Crystal  Symmetry  Theory  Electron–hole binding energy of the lowest direct excitonic state [eV]  Excitation energy of the lowest-lying bright excitonic state [eV]
C4H5N3O5  P-1  HSE06+BSE  2.909  2.553